DFT results

C4MnNS5 (C2/c, No. 15), P = 1 GPa / HSE12s / computed band gap 1.69 eV
KNa2AlO3 (Pnma, No. 62) / HSE06 / computed band gap 4.83 eV